Computed values

r²SCAN run on Ag1 As1 Bi1 O5 in C2/c finished: interband ε2 (3 eV) = 1.1, interband ε2 (5 eV) = 2.3
r²SCAN run on Al8 Cu1 Rh2 in C2/m finished: interband ε2 (3 eV) = 21, interband ε2 (5 eV) = 8.7
r²SCAN run on HfTi3C2S2 in P3m1 finished: interband ε2 (3 eV) = 9.2, interband ε2 (5 eV) = 12
r²SCAN run on Ni1 Y2 Zn1 in Amm2 finished: interband ε2 (0.5 eV) = 83, interband ε2 (0.75 eV) = 65, interband ε2 (1 eV) = 41, interband ε2 (1.25 eV) = 28, interband ε2 (1.5 eV) = 19, interband ε2 (2 eV) = 15
r²SCAN run on Sr1 Zn3 in Pmmn finished: interband ε2 (0.5 eV) = 56, interband ε2 (0.75 eV) = 43, interband ε2 (1 eV) = 31, interband ε2 (1.25 eV) = 19, interband ε2 (1.5 eV) = 16, interband ε2 (2 eV) = 11
r2SCAN+rVV10 run on Ba2 Ga1 In1 N1 in P2₁/m finished: interband ε2 (0.5 eV) = 7.8, interband ε2 (0.75 eV) = 5.5, interband ε2 (1 eV) = 5.3, interband ε2 (1.25 eV) = 7.2, interband ε2 (1.5 eV) = 7.6, interband ε2 (2 eV) = 6.5
r²SCAN run on Al2 La1 Pt1 in Cmcm finished: interband ε2 (3 eV) = 10, interband ε2 (5 eV) = 7.7
r²SCAN run on Co1 Fe4 Ta1 in F4̄3m finished: interband ε2 (3 eV) = 17, interband ε2 (5 eV) = 10
r²SCAN run on Ca3Sc2ZrAs6 in C2/m finished: interband ε2 (0.5 eV) = 11, interband ε2 (0.75 eV) = 20, interband ε2 (1 eV) = 12, interband ε2 (1.25 eV) = 8.8, interband ε2 (1.5 eV) = 13, interband ε2 (2 eV) = 10
r²SCAN run on Ge1 Pt4 Sc2 Si1 in Amm2 finished: interband ε2 (3 eV) = 17, interband ε2 (5 eV) = 9.4
r²SCAN run on Ir1 Sn2 Sr1 Zn1 in P4/nmm finished: interband ε2 (0.5 eV) = 54, interband ε2 (0.75 eV) = 29, interband ε2 (1 eV) = 24, interband ε2 (1.25 eV) = 20, interband ε2 (1.5 eV) = 16, interband ε2 (2 eV) = 21
r²SCAN run on Cu1 Mn1 Ti2 in P4/mmm finished: interband ε2 (3 eV) = 14, interband ε2 (5 eV) = 9.0
r²SCAN run on Ag1 Au2 In3 Y3 in P6̄2m finished: interband ε2 (0.5 eV) = 14, interband ε2 (0.75 eV) = 16, interband ε2 (1 eV) = 45, interband ε2 (1.25 eV) = 46, interband ε2 (1.5 eV) = 29, interband ε2 (2 eV) = 22
r²SCAN run on diniobium carbide in Pbcn finished: interband ε2 (0.5 eV) = 62, interband ε2 (0.75 eV) = 50, interband ε2 (1 eV) = 42, interband ε2 (1.25 eV) = 34, interband ε2 (1.5 eV) = 29, interband ε2 (2 eV) = 21
r²SCAN run on filled β-Mn-type Mo₃Pt₂N finished: interband ε2 (0.5 eV) = 151, interband ε2 (0.75 eV) = 77, interband ε2 (1 eV) = 70, interband ε2 (1.25 eV) = 51, interband ε2 (1.5 eV) = 52, interband ε2 (2 eV) = 39
r²SCAN run on Al2 Ru3 Ta1 in P4/mmm finished: interband ε2 (0.5 eV) = 15, interband ε2 (0.75 eV) = 6.9, interband ε2 (1 eV) = 5.4, interband ε2 (1.25 eV) = 7.0, interband ε2 (1.5 eV) = 8.8, interband ε2 (2 eV) = 18
r²SCAN run on Ti4RhZn in P4/mmm finished: interband ε2 (3 eV) = 13, interband ε2 (5 eV) = 8.3
r2SCAN+rVV10 run on Au1 Sb3 in R3̄m finished: interband ε2 (3 eV) = 4.5, interband ε2 (5 eV) = 2.1
r²SCAN run on TiP-type HfP in P63/mmc finished: interband ε2 (0.5 eV) = 47, interband ε2 (0.75 eV) = 38, interband ε2 (1 eV) = 33, interband ε2 (1.25 eV) = 30, interband ε2 (1.5 eV) = 28, interband ε2 (2 eV) = 20
r²SCAN run on Cu1 Pd4 Se8 in R3̄m finished: interband ε2 (0.5 eV) = 34, interband ε2 (0.75 eV) = 31, interband ε2 (1 eV) = 16, interband ε2 (1.25 eV) = 29, interband ε2 (1.5 eV) = 34, interband ε2 (2 eV) = 21
r²SCAN run on W4Mn3 in P6/mmm finished: interband ε2 (3 eV) = 20, interband ε2 (5 eV) = 14
r²SCAN run on Hf1 Pd14 Zn1 in P4/mmm finished: interband ε2 (3 eV) = 13, interband ε2 (5 eV) = 5.9
r²SCAN run on Co1 Ge2 Ni9 in P4/mmm finished: interband ε2 (3 eV) = 11, interband ε2 (5 eV) = 6.7
r²SCAN run on Ba4 Ca1 Zn5 in P4/mmm finished: interband ε2 (0.5 eV) = 57, interband ε2 (0.75 eV) = 35, interband ε2 (1 eV) = 25, interband ε2 (1.25 eV) = 18, interband ε2 (1.5 eV) = 11, interband ε2 (2 eV) = 11
r²SCAN run on Ga1 In1 Sn2 in P4/mmm finished: interband ε2 (0.5 eV) = 125, interband ε2 (0.75 eV) = 50, interband ε2 (1 eV) = 36, interband ε2 (1.25 eV) = 31, interband ε2 (1.5 eV) = 32, interband ε2 (2 eV) = 23
r²SCAN run on As4 P1 Rh10 in R3̄m finished: interband ε2 (3 eV) = 10, interband ε2 (5 eV) = 11
r²SCAN run on LaIr2Si4 in Pnma finished: interband ε2 (0.5 eV) = 36, interband ε2 (0.75 eV) = 22, interband ε2 (1 eV) = 17, interband ε2 (1.25 eV) = 15, interband ε2 (1.5 eV) = 13, interband ε2 (2 eV) = 15
r²SCAN run on Ag1 Pd1 Pt1 Sb1 in F4̄3m finished: interband ε2 (0.5 eV) = 70, interband ε2 (0.75 eV) = 58, interband ε2 (1 eV) = 30, interband ε2 (1.25 eV) = 10, interband ε2 (1.5 eV) = 6.3, interband ε2 (2 eV) = 8.1
r²SCAN run on HfNb2Ga2 in P4/mbm finished: interband ε2 (3 eV) = 15, interband ε2 (5 eV) = 9.6
r²SCAN run on Mg4HfZn5 in P4/mmm finished: interband ε2 (0.5 eV) = 128, interband ε2 (0.75 eV) = 105, interband ε2 (1 eV) = 65, interband ε2 (1.25 eV) = 48, interband ε2 (1.5 eV) = 36, interband ε2 (2 eV) = 22
r²SCAN run on Au1 In1 Sr3 in C2/m finished: interband ε2 (0.5 eV) = 62, interband ε2 (0.75 eV) = 43, interband ε2 (1 eV) = 34, interband ε2 (1.25 eV) = 22, interband ε2 (1.5 eV) = 18, interband ε2 (2 eV) = 10
r²SCAN run on nitinol in Pnma finished: interband ε2 (3 eV) = 21, interband ε2 (5 eV) = 11